First-principles data

Formula & Space group & System & Functional & Remark & Result & measured \\
\hline
C$_{13}$H$_{11}$ClN$_{2}$OPt & P$\bar{1}$ & - & r2SCAN+rVV10 & - & absolute value of eQV_zz/h at the chlorine nucleus 34.1 MHz; position of the highest-frequency peak in the chlorine NQR spectrum 17.2 MHz & - \\
PdPtSn$_{2}$S$_{6}$ & Cm & - & HSE06 hybrid DFT & - & calculated energy gap 1.96 eV & - \\
Ag$_{2}$Au$_{8}$Bi & C2/m & - & r2SCAN meta-GGA & - & ε$_{2}$^inter(3 eV) 9.9; ε$_{2}$^inter(5 eV) 4.9 & - \\
Nb$_{2}$AlC in contact with InGaP$_{2}$(001) & - & - & r2SCAN meta-GGA & - & interface energy E$_{int}$ 0.01 J/m^2 & - \\
Mn$_{2}$Fe$_{5}$GaN$_{8}$ & I$\bar{4}$m2 & double counting: fixed, bands: r2scan, kelvin: 600 & r2SCAN+DMFT at 600 K with a fixed double counting & - & minimum of the magnetic-ion character at the VBM and at the CBM (DMFT, 0 if gapless or if the gap is set by a wide band) 0.00 % & - \\
Cd$_{4}$S$_{3}$O & Cm & - & DFT-LDA & - & mixing enthalpy with respect to P63mc CdS and P63mc CdO 50.73 meV atom⁻¹ & - \\
CaWF$_{6}$ & R$\bar{3}$ & - & HSE06 hybrid DFT & - & optical dielectric constant 2.06; refractive index 1.43; linear birefringence 0.014; electronic zero-frequency reflectivity R(0) 0.032; electronic polarizability α$_{e}$ 8.23 Å³ per formula unit & - \\
tetragonal spinel manganese(II,III) oxide & - & - & r2SCAN+U & - & bulk/shear modulus ratio 2.88; v$_{l}$ 6.59 km s⁻¹; v$_{t}$ 3.21 km s⁻¹; average elastic wave velocity v$_{m}$ 3.61 km s⁻¹; Debye temperature 479 K; κ$_{min}$ 1.4 W/(m K) & - \\
Hf$_{2}$Cu$_{3}$Au & P4mm & - & r2SCAN meta-GGA & - & ħω_p 3.27 eV; Fermi velocity v$_{F}$ (rms) 4.61 ×10⁵ m/s; λ × ρ$_{0}$ 22.3 ×10⁻¹⁶ Ω m²; ħω_p,min 2.61 eV; largest intraband plasma frequency 3.55 eV; ρ × λ (best axis) 19.0 ×10⁻¹⁶ Ω m² & - \\
Ag$_{3}$As$_{11}$ & Cm & +2% (001) biaxial strain & HSE06 hybrid DFT & - & wavenumber of the lowest-lying optical phonon at the Brillouin zone centre (negative if imaginary) 36.54 cm^-1 & - \\
K$_{2}$SnSeTe & P2$_{1}$/m & Bi substituting for Te (Bi$_{Te}$), dopant: Bi, 25% & HSE06 hybrid DFT & doubtful: a hybrid seldom loses a moment, so this one has probably kept a false state from its start & calculated largest energy gap near the Fermi level 0.891 eV; calculated HOMO-LUMO energy gap ΔE$_{HL}$ 0.000 eV; M$_{tot}$ per cell 0.000 Bohr magnetons; maximum spin magnetic moment on a single atom 0.000 Bohr magnetons & - \\
MgS & R3m & - & r2SCAN meta-GGA & - & static k value 6.3 & MgS (rock salt, Fm-3m): static permittivity 11 \\